* Np₃HgCs₂S₈ (space group #160): r2SCAN+rVV10 unit cell volume (hexagonal axes, 42 atoms) 1386 Å³, volume per atom 33.00 Å³
* calcite-type indium borate: r2SCANh unit cell volume (hexagonal axes) 312.0 Å³, number of formula units Z 6, volume per atom 10.40 Å³
* Zn₂Cd₂Se₃Te (space group #160): Stillinger-Weber (force field) unit cell volume (hexagonal axes) 637.7 Å³, number of atoms in the cell 24
* Bi₃Ir₄Hf₄Sb (space group #215): r²SCAN unit cell volume (Z = 1) 260.5 Å³
* ZnSiN₂ (zinc silicon nitride) (space group #156): PBEsol unit cell volume (4 atoms) 41.84 Å³, volume per atom 10.46 Å³
* CuMnS2 (space group Pna21): r²SCAN unit cell volume (16 atoms) 303.8 Å³
* cubic perovskite cesium cadmium chloride: PBEsol unit cell volume (5 atoms) 141.3 Å³
* LaAlO3 (space group C2/m): PBE unit cell volume 277.0 Å³, number of formula units Z 4
* InAuPdSb (space group F-43m): r²SCAN unit cell volume 327.0 Å³, number of formula units Z 4, volume per atom 20.44 Å³
* Al₂CuAgHg₄ (space group #166): PBEsol unit cell volume (hexagonal axes) 449.4 Å³, number of atoms in the cell 24
* Be₄HgSe₂Te₃ (space group #160): r²SCAN unit cell volume (hexagonal axes, 30 atoms) 682.4 Å³, volume per atom 22.75 Å³
* K₂Ba₂SbBi (space group #99): PBEsol unit cell volume (Z = 1) 290.2 Å³
* BIBO (bismuth triborate): PBEsol unit cell volume 231.8 Å³, number of formula units Z 2, volume per atom 11.59 Å³
* Cu₃AsS₄ (space group #215): PBEsol unit cell volume 143.2 Å³, number of atoms in the cell 8, volume per atom 17.89 Å³
* PtSr₂As₃ (space group #69): r2SCAN+rVV10 unit cell volume (48 atoms) 1176 Å³
* B2 ZnY (space group #221): PBE unit cell volume 45.59 Å³, number of formula units Z 1